Simulation summary

Cs$_4$RhCuC$_4$ in P$\bar{3}$m1, No. 164 was studied in PBEsol, where its cell volume (10 atoms) equals 275.7 Å³. ZrMn$_2$As$_2$ in I4/mmm, No. 139 was studied in HSE06, where its cell volume (Z = 2) equals 174.0 Å³ and its volume per atom equals 17.40 Å³. Within PBEsol, MgGa2Te4 in I-4 is found to have a cell volume (14 atoms) of 440.0 Å³. LiBaLuTeO$_6$ in F$\bar{4}$3m, No. 216 was studied in PBE, where its cell volume (Z = 4) equals 502.3 Å³. Within PBE, RuPdPt$_2$Ge$_4$ in Pm, No. 6 is found to have a cell volume (Z = 1) of 133.0 Å³. La$_6$SeS$_5$ in C2/m, No. 12 was studied in r2SCAN+rVV10, where its cell volume (24 atoms) equals 617.0 Å³. MgLaAlO4 in I4mm was studied in MACE-MPA-0 (machine-learned potential), where its cell volume (Z = 2) equals 175.8 Å³. NaZn$_4$As$_3$ in R$\bar{3}$m, No. 166 was studied in r2SCAN+rVV10, where its cell volume (hexagonal axes, 24 atoms) equals 476.2 Å³.